Computed values

PbNdInCl<sub>6</sub> (P-31c) by r2SCAN+rVV10 -> nearest-neighbour Nd–Cl distance 2.75 angstrom, nearest-neighbour Pb–Cl distance 2.89 angstrom, nearest-neighbour In–Cl distance 3.14 angstrom
PdPt3 (Cmmm) by r²SCAN -> shortest Pd–Pd distance 2.77 angstrom, shortest Pt–Pt distance 2.77 angstrom
La<sub>4</sub>Ag<sub>3</sub>Ga<sub>2</sub> (P-3m1) by r²SCAN -> nearest-neighbour Ag–Ga distance 2.76 angstrom, nearest-neighbour La–Ga distance 3.15 angstrom, nearest-neighbour La–Ag distance 3.21 angstrom, shortest La–La distance 3.21 angstrom
YbCrPoO<sub>6</sub> (P-31c) by r²SCAN -> nearest-neighbour Cr–O distance 1.94 angstrom, nearest-neighbour Po–O distance 2.08 angstrom, nearest-neighbour Yb–O distance 2.27 angstrom